First-principles data

| compound | symmetry | case | method | remark | calculated band gap [eV] | experiment |
|---|---|---|---|---|---|---|
| YTi2Rh3 | P4/mmm | - | HSE | - | 0.0 | - |
| trigonal Ca2SnSe3 | P-3m1 | - | HSE | - | 1.9 | - |
| LuNi4Ga2Al | R-3m | +1% biaxial strain in the (10-10) plane, other dimensions held | HISS+SOC | - | 0.0 | - |
| triclinic NaCaFe2Si4O12 | P1 | - | r2SCAN+U | - | 0.9 | - |
| tetragonal Cs3WF8 | I-42m | - | HSE | - | 3.4 | - |
| tetragonal TiNbZn2 | P4/mmm | -1% uniaxial strain along [100] | SCAN | - | 0.0 | - |
| Sr2Ca2Sb2S | I4/mmm | +6.75% shear strain between [001] and [110] | LDA | - | 0.7 | - |
| monoclinic Na2CdSnS4 | C2 | - | SCAN | - | 2.4 | - |
| rhombohedral NaCs4NBr2 | R-3m | - | r²SCAN | - | 0.0 | - |
| CsCeIn2Br6 | R3 | - | HSE | - | 3.6 | - |
| CaGa2SiN4 | I-42m | at 3 GPa | HSE | - | 3.2 | - |
| Ra2BiAt | R-3m | - | HSE | - | 1.2 | - |
| monoclinic C8H6Se2 | P21/c | at 6 GPa | HISS | - | 2.9 | - |
| trigonal Mg6Pd2Ga | P-3m1 | - | GGA-PBEsol | - | 0.0 | - |
| monoclinic RbRhF4 | C2/c | - | r²SCAN | - | 1.3 | - |
| Sn2SeTe | - | two-dimensional structure, +1.2% biaxial strain in its plane | HSE12 | - | 1.1 | - |
| trigonal Ba3P2O2Se6 | P-3m1 | on the lattice of Ba3P2O2S6 | mBJ | - | 1.6 | - |
| tetragonal CdSe | P42/mnm | - | PBEsol+D3 | - | 0.7 | CdSe (P63mc): band gap = 1.7 eV (bulk) |
| CrMnCoSi | F-43m | - | GGA-PBEsol | doubtful | 0.0 | - |
| tetragonal LiAcCl4 | I41/a | - | HSE | - | 6.9 | - |
| cubic Li3NbO4 | I-43m | - | HSE | - | 5.5 | - |
| orthorhombic Rh3In4 | Cmmm | - | LDA (VWN) | - | 0.0 | - |
| orthorhombic PrNiO3 | Pnma | - | HSE | 4f levels left out | 0.0 | - |
| rhombohedral Li4CuBr5 | R3m | - | r²SCAN | - | 2.1 | - |